With DFT (r2SCAN), we obtain for triclinic Ga$_{3}$Sr$_{3}$N$_{5}$ (P$\bar{1}$) an elastic constant (C45) of 7.8 GPa, an elastic constant (C46) of -16.5 GPa and an elastic constant (C56) of -6.8 GPa.
Calculations on C8H18N3S3V (P21) with r2SCAN+rVV10 yield a distance to the next valence band of 0.00 eV.
With PBE0, we obtain for rhombohedral Ba$_{6}$SrThB$_{6}$O$_{18}$ (R$\bar{3}$) a volume of 15 Å³/atom.
Calculations on orthorhombic BaO$_{2}$ (barium peroxide) (Pnma) with DFT (r2SCAN) yield a rms displacement at 298 K (Ba, a) of 0.095 Å, a rms displacement at 298 K (Ba, b) of 0.084 Å, a rms displacement at 298 K (Ba, c) of 0.092 Å, a rms displacement at 298 K (O, a) of 0.116 Å, a rms displacement at 298 K (O, b) of 0.117 Å and a rms displacement at 298 K (O, c) of 0.110 Å.
Calculations on AlGaSb$_{2}$ (110) contacted by AuGa$_{2}$ with r2SCAN with HSE06 band edges (remark: this method failed a lab check: a barrier's change between two contacts on one III–V crystal; this method failed a lab check: a barrier's change between two nitrides or other such compounds on Si or Ge) yield an electron barrier of 0.402 eV and a hole barrier of 0.446 eV.
With MACE-MPA-0 (machine-learned potential), we obtain for the neutral hafnium vacancy (V$_{\mathrm{Hf}}$) (site 3 of 3) in triclinic Hf$_{5}$ScN$_{5}$ (P$\bar{1}$) (33-atom cell, from the pure elements) a defect formation energy of 3.2 eV.
With hybrid DFT (HSE06), we obtain for Be2CoF6 (C2/c) a sizes of the largest moments within atomic spheres (Co) of 2.63 μB.
Calculations on the trigonal In$_{3}$Au$_{4}$Sb$_{3}$ (11$\bar{2}$0) surface (P3m1) (4.6 Å film) with BEEF-vdW yield a work function of 4.5 eV.
Calculations on orthorhombic Pd$_{5}$NiSc$_{6}$ (Immm) with DFT (r2SCAN) yield a permittivity at 633 nm (ε1) of -3.6 and a permittivity at 633 nm (ε2) of 6.7.
Calculations on monoclinic AgAuCl$_{4}$ (silver tetrachloroaurate) (C2/c) with HSE06 + SOC yield a undoped carriers of each sign (900 K) of 3.8e+15 per cm³.
With r2SCAN+rVV10, we obtain for monoclinic UCaNa$_{2}$Se$_{4}$ (P2/m) a net moment of 0.0 μB/atom.
Calculations on the (10-10) surface of Dy3CoGaSe7 (P63) (ending in half a plane of Co over Se, Se, Se, Dy, Dy, Se, GaSe, Dy, Se, Se, Se, Se, Dy, GaSe, Se, Dy, Dy, Se, Se, Se and 2 Co) with DFT (r2SCAN) yield an outer atoms move out from slab middle (Co) of -0.82 Å.
With DFT (r2SCAN), we obtain for tetragonal NiCo$_{2}$Ti$_{3}$ (P4/mmm) an interband ε2 (3 eV) of 27 and an interband ε2 (5 eV) of 11.
Calculations on monoclinic IrCo$_{2}$ (C2/m) with DFT (r2SCAN) yield a mean Bader basin volume (Co) of 10.2 Å³ and a mean Bader basin volume (Ir) of 16.6 Å³.
Calculations on orthorhombic AuKSe$_{5}$ (Ibam) with r2SCAN+rVV10 yield an energy above hull of 17 meV/atom, a cohesive energy of 2.98 eV/atom, a density of 5.29 g/cm³ and a formation energy with spin-orbit coupling of -0.368 eV/atom.
Calculations on Rb2KF6 (Pm, No. 6) with r2SCAN shifted to the HSE06 gap yield a refractive index at 589 nm (along a) of 1.35, a refractive index at 589 nm (along b) of 1.35 and a refractive index at 589 nm (perpendicular to the ab plane) of 1.98.